Calculated properties

With r2SCAN+rVV10, we obtain for the Rh₂P(100) [Fm-3m]/Hf(0001) [P6₃/mmc] interface a work per unit area to separate the interface into two free surfaces of 5.94 J/m², a minimum distance across the interface d_min of 2.56 Å and an interfacial contact potential of 0.26 eV. With r2SCAN+rVV10, we obtain for Ni(111) on a Ti₂N(111) (anti-rutile type) substrate (remark: this method failed its lab check) a reversible work per unit area to separate the interface into two free surfaces of 3.70 J/m², a W_ad (capped at 2γ_metal) of 3.70 J/m² and a Young contact angle θ_Y of 60 degrees. Calculations on the Nb₂GaC(0001) [P6₃/mmc]/TaN(100) [Fm-3m] interface with r2SCAN+rVV10 yield a work per unit area to separate the interface into two free surfaces of 3.68 J/m², a minimum distance across the interface d_min of 2.07 Å and an interfacial contact potential of 1.65 eV. With r2SCAN+rVV10, we obtain for the PaN(100) [Fm-3m]/LaN(100) [Fm-3m] interface (remark: this method failed a lab check: work of separation) a work per unit area to separate the interface into two free surfaces of 1.68 J/m². With r2SCAN+rVV10, we obtain for the FeCo(110) [Pm-3m]/ScSb(100) [Fm-3m] interface a work per unit area to separate the interface into two free surfaces of 2.41 J/m², a minimum distance across the interface d_min of 2.57 Å and an interfacial contact potential of 0.663 eV. With r2SCAN+rVV10, we obtain for Ag(111) on a Bi₂O₃(010) (bismite type) substrate (remark: this method failed a lab check: a work of adhesion's change between two substrates) a reversible work per unit area to separate the interface into two free surfaces of 0.55 J/m², a W_ad (capped at 2γ_metal) of 0.55 J/m² and a Young contact angle θ_Y of 124 degrees. With r2SCAN+rVV10, we obtain for Pm-3m CuAu3(111) on P63/mmc La(0001) a work per unit area to separate the interface into two free surfaces of 2.81 J/m², a minimum distance across the interface d_min of 2.78 Å and an interfacial contact potential of 1.78 eV. With r2SCAN+rVV10, we obtain for the CrI₃(0001) [R-3]/MoSe₂(0001) [P6₃/mmc] interface a work per unit area to separate the interface into two free surfaces of 0.276 J/m², a minimum distance across the interface d_min of 3.77 Å and a potential step due to the interface dipole of -0.0586 eV. Calculations on Ta(110) on a B-ended HfB₂(0001) (aluminium diboride type) substrate with r2SCAN+rVV10 (remark: this method failed its lab check) yield a reversible work per unit area to separate the interface into two free surfaces of 7.35 J/m², a W_ad (capped at 2γ_metal) of 5.72 J/m² and a Young contact angle θ_Y of 0 degrees. With r2SCAN+rVV10, we obtain for R-3m KLuS2(10-14) on F-43m GaAs(110) a work per unit area to separate the interface into two free surfaces of 0.55 J/m², a minimum distance across the interface d_min of 2.42 Å and a potential step due to the interface dipole of -1.29 eV. Calculations on the MgGeAs₂(001) [I-42d]/Cu₂CdGeTe₄(001) [I-42m] interface with r2SCAN+rVV10 yield a work per unit area to separate the interface into two free surfaces of 0.66 J/m², a minimum distance across the interface d_min of 2.39 Å and a potential step due to the interface dipole of 0.30 eV. Calculations on the TlF₃(010) [Pnma]/Ca₄As₂O(001) [I4/mmm] interface with r2SCAN+rVV10 yield a work per unit area to separate the interface into two free surfaces of 2.71 J/m² and a minimum distance across the interface d_min of 1.95 Å.